Computed values

Chevrel-phase HgMo6S8 was studied in r2SCAN meta-GGA, where its plasma frequency equals 1.70 eV, its rms Fermi velocity equals 1.99 ×10⁵ m/s, its resistivity times mean free path equals 35.0 ×10⁻¹⁶ Ω m², its lowest plasma frequency equals 1.68 eV, its highest plasma frequency equals 1.74 eV and its resistivity times mean free path along best axis equals 34.9 ×10⁻¹⁶ Ω m².
Sr2HfNbO6 (C2/m) was studied in r2SCAN meta-GGA, where its plasma frequency equals 2.36 eV, its rms Fermi velocity equals 3.20 ×10⁵ m/s, its resistivity times mean free path equals 29.4 ×10⁻¹⁶ Ω m², its lowest plasma frequency equals 1.61 eV, its highest plasma frequency equals 2.85 eV and its resistivity times mean free path along best axis equals 20.8 ×10⁻¹⁶ Ω m².
Mn4CoRu3 (P4/mmm) was studied in r2SCAN meta-GGA, where its plasma frequency equals 4.23 eV, its rms Fermi velocity equals 3.73 ×10⁵ m/s, its resistivity times mean free path equals 11.6 ×10⁻¹⁶ Ω m², its lowest plasma frequency equals 3.73 eV, its highest plasma frequency equals 4.46 eV and its resistivity times mean free path along best axis equals 10.5 ×10⁻¹⁶ Ω m².
Within r2SCAN meta-GGA, V3Ru3Pt2 (Pmmm) is found to have a plasma frequency of 4.86 eV, a rms Fermi velocity of 4.61 ×10⁵ m/s, a resistivity times mean free path of 10.2 ×10⁻¹⁶ Ω m², a lowest plasma frequency of 4.02 eV, a highest plasma frequency of 5.28 eV and a resistivity times mean free path along best axis of 8.77 ×10⁻¹⁶ Ω m².